First-principles data

r²SCAN gives Sc3ZrN (P63/mmc) a volume of the conventional unit cell (Z = 4) of 382.2 Å³ and a volume per atom of 19.11 Å³.
r²SCAN predicts that Li2ZrP2 (No. 164) has a volume of the conventional unit cell (5 atoms) of 85.37 Å³.
PBE predicts that Sr2ZrSnO6 (No. 225) has a volume of the conventional unit cell (40 atoms) of 573.0 Å³.
HSE06 gives Sc2RuCo3 (R-3m) a volume of the conventional unit cell (hexagonal axes, Z = 3) of 273.4 Å³ and a volume per atom of 15.19 Å³.
r2SCAN+U predicts that Li5CrBr4Cl4 (No. 65) has a volume of the conventional unit cell (28 atoms) of 583.2 Å³.
PBEsol predicts that TiNbMnRu (No. 99) has a volume of the conventional unit cell (4 atoms) of 56.18 Å³.
r2SCAN+rVV10 predicts that La2GeBr2 (No. 164) has a volume of the conventional unit cell (5 atoms) of 166.4 Å³.
rVV10 gives bismuth telluride (No. 12) a volume of the conventional unit cell of 362.0 Å³ and a number of atoms in the cell of 10.